Calculated properties

At the DFT (LDA) level, Au4 In7 Rh2 Sn1 (space group Pm) shows a density of states within about 0.4 eV of the Fermi level of 0.390 states/eV per atom.
At the vdW-DF3-opt2 level, Sc1 Si4 Ti1 Zr4 (space group P4/m) shows a formation energy of -0.85 eV per atom.